C4ScTa2Ti (P2/m) / r2SCAN / C11 561 GPa / C12 129 GPa / C13 131 GPa / C22 559 GPa / C23 133 GPa / C33 526 GPa
AgAsIn3SbSe2 (Pmm2), 1/1 SL / r2SCAN / average distance from As to its 4 nearest neighbors 2.658 Å
Cu2BeSnSe4 (I-4) / HSE06 + SOC / intrinsic S at T = 600 K (DOS scattering model) -911 uV/K / intrinsic S at T = 900 K (DOS scattering model) -598 uV/K
BaV(SO4)2 (R-3) / r2SCAN+U / max. phonon frequency 1202 cm⁻¹ / highest longitudinal-optic mode frequency at the Brillouin zone centre 1192 cm⁻¹ / average phonon wavenumber 483 cm⁻¹ / Debye temperature from the mean phonon frequency 928 K / largest phonon band gap 336 cm⁻¹ / zero-point energy 89.9 meV per atom
aragonite-type BaCO3 / LAK / formation energy per atom -2.47 eV/atom; vs observed: formation enthalpy -1213 kJ/mol (witherite)
NbO4Y (I41/amd), strained +1.5% in shear between [100] and [001] / HSE06+BSE / lowest direct exciton binding energy 0.831 eV / optical gap (lowest bright exciton) 5.031 eV / refractive index at λ = 589 nm from the Bethe–Salpeter equation 2.054
sphalerite-type CdTe, Cl replacing Te next to Cl replacing Te / HSE06 / complex binding energy (positive means attraction) for Cl(Te)^{+1} + Cl(Te)^{+1} → (Cl(Te)–Cl(Te))^{+2} -0.20 eV
Cs2S9Ti2 (R3) / r2SCAN+rVV10 / VB1–VB2 splitting 0.09 eV
Nb3IrPt2 (P4/mmm) / r2SCAN / hyperbolic window width 0.00 eV / mean ε2 over 800–2500 nm (interband only, no Drude term) 37
Ti2V3W2 (R-3m) / r2SCAN / bulk modulus K 176 GPa
CrMoN4V2 (P-6m2) / SevenNet-l3i5 (machine-learned potential) / Hill-averaged shear modulus GH 130.3 GPa / VRH-averaged elastic modulus E 342.0 GPa / C11 458.4 GPa / C12 217.1 GPa / C13 164.2 GPa / C33 770.8 GPa
AsLiO2 (P4/nmm) / MACE-MPA-0+D3(BJ) (machine-learned potential) / formation energy per atom -1.48 eV/atom
AlSc2Zn3 (P63/mmc) / r2SCAN / absorptive part of the interband relative permittivity at 0.5 eV 87 / absorptive part of the interband relative permittivity at 0.75 eV 58 / absorptive part of the interband relative permittivity at 1 eV 32 / absorptive part of the interband relative permittivity at 1.25 eV 29 / absorptive part of the interband relative permittivity at 1.5 eV 22 / absorptive part of the interband relative permittivity at 2 eV 16
Sb in place of Si at the interface of IrSi(001) on Si(111), 1.3×10¹⁴ per cm² / r2SCAN (remark: the contact is strongly strained; the reference site may not be converged; an idealized interface; this method failed its lab check) / energy change on moving the impurity from bulk silicon to the interface -0.80 eV / dopant energy at the interface relative to that in bulk IrSi -0.55 eV / E(impurity in IrSi) − E(impurity in Si) -0.25 eV
InIrLa3 (P21/m) / r2SCAN / hyperbolic window width 0.00 eV / mean ε2 over 800–2500 nm (interband only, no Drude term) 34
CuAlTeS (Cc), S vacancy, in the growth that favours it most / r2SCAN with HSE06 band edges / defect formation energy ΔHD,q (q = +2, EF = EV) 1.69 eV / defect formation energy ΔHD,q (q = 0, EF = EV) 1.94 eV / defect formation energy ΔHD,q (q = -1, EF = EV) 3.36 eV / defect formation energy ΔHD,q (q = -2, EF = EV) 5.34 eV